1. Al$_{7}$Au$_{2}$Y$_{3}$ (R$\bar{3}$m): PET-MAD-S 1.6 (machine-learned potential) cell volume (hexagonal axes) 695.0 Å³, number of atoms in the cell 36
2. CuTiSc$_{2}$ (P4/mmm): PET-MAD-S 1.6 (machine-learned potential) volume of the conventional unit cell (4 atoms) 75.70 Å³
3. TaTiSi2 (R-3m): PET-MAD-S 1.6 (machine-learned potential) unit cell volume (hexagonal axes) 197.7 Å³, number of atoms in the cell 12, volume per atom 16.47 Å³
4. Pd$_{2}$K$_{4}$Te$_{3}$Se (Cm): DFT-PBEsol unit cell volume 608.9 Å³, number of formula units Z 2
5. Ti$_{3}$OCl$_{7}$ (Cm): r2SCAN+U+rVV10 unit-cell volume (Z = 2) 479.8 Å³, volume per atom 21.81 Å³
6. SnSi6C7 (R3m): CHGNet 0.3.0 (machine-learned potential) cell volume V (hexagonal axes) 471.3 Å³, number of formula units Z 3
7. GaAg$_{2}$Mg$_{6}$ (P$\bar{3}$m1): PET-MAD-S 1.6 (machine-learned potential) unit cell volume (Z = 1) 174.7 Å³
8. ThO2 (Fm-3m): DFT (r2SCAN) unit cell volume 175.9 Å³, number of atoms in the cell 12, volume per atom 14.66 Å³